Calculated properties

Calculations on BaTi$_{5}$O$_{11}$ in P2$_{1}$/c with r²SCAN0 yield a cell volume V (68 atoms) of 791.5 Å³ and a volume per atom of 11.64 Å³.
With SevenNet-0 (machine-learned potential), we obtain for alpha-Sn in Fd-3m a cell volume V of 293.1 Å³ and a number of atoms in the cell of 8.
With PBEsol, we obtain for TaWC in P3m1 a cell volume V of 38.76 Å³, a number of formula units Z of 1 and a volume per atom of 12.92 Å³.
With HSE12, we obtain for Ti$_{4}$GaC$_{2}$Se in P$\bar{6}$m2 a cell volume V of 106.2 Å³ and a number of formula units Z of 1.
Calculations on Ho3Co4Ge13 in Pm-3n with r2SCAN yield a cell volume V (Z = 2) of 658.4 Å³ and a volume per atom of 16.46 Å³.
Calculations on Ga$_{4}$AlN$_{2}$As$_{3}$ in R3m with HSE06 yield a cell volume V (hexagonal axes) of 538.2 Å³, a number of formula units Z of 3 and a volume per atom of 17.94 Å³.
With rigid-ion Morse (force field), we obtain for orthorhombic tridymite (SiO$_{2}$) in C222$_{1}$ a cell volume V (24 atoms) of 365.4 Å³.
With PBEsol, we obtain for HfZr$_{2}$Pt$_{3}$Al$_{3}$ in Amm2 a cell volume V (Z = 2) of 312.0 Å³.
Calculations on L12 AuCu$_{3}$ with r2SCAN yield a cell volume V (Z = 1) of 52.19 Å³.
Calculations on TiNbGe$_{2}$Si$_{2}$ in C2 with MACE-MPA-0 (machine-learned potential) yield a cell volume V (12 atoms) of 183.6 Å³.
With r²SCAN+D3(BJ)-ATM, we obtain for C$_{2}$CdN$_{2}$Se$_{2}$ in P2$_{1}$/c a cell volume V (Z = 2) of 284.0 Å³.
With r2SCAN, we obtain for BeHgMgS$_{3}$ in Imm2 a cell volume V of 247.4 Å³ and a number of formula units Z of 2.